First-principles data

formula & symmetry & method & result \\
\hline
In2LaSb2 & Cmcm & r2SCAN+rVV10 & nearest-neighbour bond length d(In–Sb) 3.10 angstrom; shortest Sb–Sb distance 3.10 angstrom; shortest In–In distance 3.13 angstrom; nearest-neighbour bond length d(La–Sb) 3.28 angstrom \\
PaH2Te & Pmmn & r²SCAN & nearest-neighbour bond length d(Pa–H) 2.22 angstrom; nearest-neighbour bond length d(H–Te) 2.80 angstrom \\
NbW2Cr & F-43m & r²SCAN & nearest-neighbour bond length d(Nb–W) 2.71 angstrom; nearest-neighbour bond length d(W–Cr) 2.71 angstrom; shortest W–W distance 2.71 angstrom \\
Sn2CrTlCl8 & P-1 & r2SCAN+U+rVV10 & nearest-neighbour bond length d(Cr–Cl) 2.34 angstrom; nearest-neighbour bond length d(Sn–Cl) 2.61 angstrom; nearest-neighbour bond length d(Tl–Cl) 3.13 angstrom \\
C3H4CuN3S & P21/c & r2SCAN+rVV10 & nearest-neighbour bond length d(C–H) 1.08 angstrom; nearest-neighbour bond length d(C–N) 1.31 angstrom; nearest-neighbour bond length d(C–S) 1.73 angstrom; nearest-neighbour bond length d(Cu–N) 2.01 angstrom \\
MgFe6Ge6 & Immm & r²SCAN & nearest-neighbour bond length d(Fe–Ge) 2.49 angstrom; shortest Ge–Ge distance 2.57 angstrom; nearest-neighbour bond length d(Mg–Ge) 2.76 angstrom \\
AuPd4Rh & C2/m & r²SCAN & shortest Rh–Rh distance 2.70 angstrom; shortest Pd–Pd distance 2.72 angstrom; nearest-neighbour bond length d(Pd–Au) 2.77 angstrom \\
TlBiS2O8 & R-3 & r²SCAN & nearest-neighbour bond length d(S–O) 1.45 angstrom; nearest-neighbour bond length d(Bi–O) 2.36 angstrom; nearest-neighbour bond length d(Tl–O) 3.04 angstrom \\
Sn5In2Mg & Imm2 & r²SCAN & shortest Sn–Sn distance 3.20 angstrom; shortest In–In distance 3.21 angstrom; nearest-neighbour bond length d(Mg–Sn) 3.21 angstrom \\
MnTl5Br8 & C2 & r2SCAN+U+rVV10 & nearest-neighbour bond length d(Mn–Br) 2.58 angstrom; nearest-neighbour bond length d(Tl–Br) 2.69 angstrom \\
Fe3Hf2Sc & P4/mmm & r²SCAN & nearest-neighbour bond length d(Hf–Fe) 2.65 angstrom; nearest-neighbour bond length d(Sc–Fe) 2.73 angstrom \\
ZrRhCuIn & F-43m & r²SCAN & nearest-neighbour bond length d(Rh–In) 2.79 angstrom; nearest-neighbour bond length d(Zr–Cu) 2.79 angstrom; nearest-neighbour bond length d(Zr–Rh) 2.79 angstrom \\
Cu2MgMn4P6O24 & P1 & r2SCAN+U & nearest-neighbour bond length d(P–O) 1.49 angstrom; nearest-neighbour bond length d(Mn–O) 1.84 angstrom; nearest-neighbour bond length d(Cu–O) 1.92 angstrom; nearest-neighbour bond length d(Mg–O) 2.02 angstrom \\
ReFr2Cl6 & Fm-3m & r2SCAN+rVV10 & nearest-neighbour bond length d(Re–Cl) 2.37 angstrom; nearest-neighbour bond length d(Fr–Cl) 3.66 angstrom \\
Cu6Sr4F19 & I23 & r2SCAN+U & nearest-neighbour bond length d(Cu–F) 1.91 angstrom; nearest-neighbour bond length d(Sr–F) 2.53 angstrom \\
nickel monosilicide & Pmmn & r²SCAN & nearest-neighbour bond length d(Ni–Si) 2.33 angstrom \\
Cd2TlK2F7 & I4/mmm & r²SCAN & nearest-neighbour bond length d(Cd–F) 2.18 angstrom; nearest-neighbour bond length d(K–F) 2.53 angstrom; nearest-neighbour bond length d(Tl–F) 3.11 angstrom \\
GaNi14As & P4/mmm & r²SCAN & shortest Ni–Ni distance 2.45 angstrom; nearest-neighbour bond length d(Ni–As) 2.49 angstrom; nearest-neighbour bond length d(Ni–Ga) 2.49 angstrom \\
Sr2CuO2I & R-3m & r²SCAN & nearest-neighbour bond length d(Cu–O) 1.79 angstrom; nearest-neighbour bond length d(Sr–O) 2.44 angstrom; nearest-neighbour bond length d(Sr–I) 3.47 angstrom \\
aluminum tungstate & Pbcn & r²SCAN & nearest-neighbour bond length d(W–O) 1.77 angstrom; nearest-neighbour bond length d(Al–O) 1.86 angstrom \\
Ir4Pu3P4 & Immm & r²SCAN & nearest-neighbour bond length d(Ir–P) 2.30 angstrom; shortest P–P distance 2.33 angstrom; nearest-neighbour bond length d(Pu–P) 3.02 angstrom \\
Mn7BO12 & I41/acd & r2SCAN+U & nearest-neighbour bond length d(B–O) 1.49 angstrom; nearest-neighbour bond length d(Mn–O) 1.85 angstrom \\
CrLiBO3 & P-1 & r2SCAN+U & nearest-neighbour bond length d(B–O) 1.36 angstrom; nearest-neighbour bond length d(Li–O) 1.88 angstrom; nearest-neighbour bond length d(Cr–O) 2.04 angstrom \\
CuAg5Cl8 & I-4 & r2SCAN+U+rVV10 & nearest-neighbour bond length d(Cu–Cl) 2.29 angstrom; nearest-neighbour bond length d(Ag–Cl) 2.58 angstrom \\